Computed values

SrBiO2(NO3) (Cm), electrons
functional: r²SCAN with spin–orbit coupling
thermopower S with 1e+18 carriers/cm³ at 300 K: -628 μV/K
thermopower S with 1e+19 carriers/cm³ at 300 K: -430 μV/K
thermopower S with 1e+20 carriers/cm³ at 300 K: -240 μV/K
thermopower S with 1e+21 carriers/cm³ at 300 K: -92 μV/K

rhombohedral NaSn₂(PO₄)₃ (No. 167), substitutional aluminum impurity at the tin site
functional: r²SCAN with HSE06 band edges
remark: further charges may be stable
PL band width W(300 K) for electron capture by the 0 state: 0.88 eV

Zr9O10 (Amm2)
functional: r2SCAN meta-GGA
mean atomic volume: 12 Å^3/atom

triclinic YBi₂MnO₆ (No. 1)
functional: r²SCAN+U
Mn 3d PDOS per atom integrated over occupied states: 4.9
mean energy of the filled manganese 3d states measured from the valence band edge: -3.40 eV
O 2p PDOS per atom integrated over occupied states: 5.0
mean energy of the filled oxygen 2p states measured from the valence band edge: -2.70 eV